Within DD-RSH-CAM, the Ta_Si defect in zinc-blende SiC (remark: further charges may be stable) is found to have an E_CBM - E(+/0) of 0.04 eV.
Within DFT-HSE06, interstitial B in PKU-5 (Al4B6O15) (remark: further charges may be stable) is found to have an E_CBM - E(3+/+) of 5.23 eV, an E(0/-) - E_VBM of 4.72 eV and an E_CBM - E(0/-) of 3.04 eV.